Calculated properties

Pt4CaSrSb4 (P4mm), +3% biaxial strain in the (001) plane
functional: WC
calculated bandgap energy: 0.00 eV

Ni(IO3)2·2H2O (Pbca)
functional: DFT-HSE06
calculated bandgap energy: 3.82 eV

ReGdH9 (P6_3/mmc)
functional: DFT-HSE06
calculated bandgap energy: 0.58 eV

molybdenum(IV) telluride (Cmce)
functional: DFT-HSE06
calculated bandgap energy: 1.34 eV
lab value: MoTe2 (2H, P63/mmc): band gap 1.0 eV

Al6C5 (R-3c)
functional: DFT-HSE06
calculated bandgap energy: 0.00 eV

Al2In3P3As2 (Imm2), -2% biaxial strain in the (001) plane
functional: DFT-PBEsol
calculated bandgap energy: 0.79 eV

ZnCdMgTe3 (Cm)
functional: DFT-HSE06
calculated bandgap energy: 1.93 eV

CrFe2Rh2 (C2/c)
functional: DFT-HSE06
calculated bandgap energy: 0.00 eV